DFT results

r2SCAN+rVV10 run on HfCuBi₂S₅ (space group Cmc2₁) finished: formation energy relative to the convex hull = 73 meV per atom, E_coh per atom = 4.26 eV/atom, density of states at the Fermi level = 0.20 per eV per atom, unenhanced Sommerfeld coefficient γ = 4.14 mJ/(mol K²), crystallographic density D_x = 7.04 g/cm³, formation energy with SOC = -0.757 eV/atom
r²SCAN run on Cu₂La₆C (space group P2₁/c) finished: formation energy relative to the convex hull = 26 meV per atom, E_coh per atom = 4.46 eV/atom, density of states at the Fermi level = 0.86 per eV per atom, unenhanced Sommerfeld coefficient γ = 18.27 mJ/(mol K²), crystallographic density D_x = 6.23 g/cm³
r²SCAN run on InPt₂Ca₂ (space group C2/c) finished: formation energy relative to the convex hull = 0.0 meV per atom, E_coh per atom = 4.57 eV/atom, density of states at the Fermi level = 0.32 per eV per atom, unenhanced Sommerfeld coefficient γ = 3.75 mJ/(mol K²), crystallographic density D_x = 8.58 g/cm³, formation energy with SOC = -0.957 eV/atom
r2SCAN+rVV10 run on amorphous Si₀.₅₈Al₀.₃Zr₀.₁₂O₁.₀₂₃N₀.₅₅₁ (remark: a learned potential made the glass) finished: vibrational entropy at 300 K = 1.56 k_B per atom, phonon zero-point energy = 98.6 meV per atom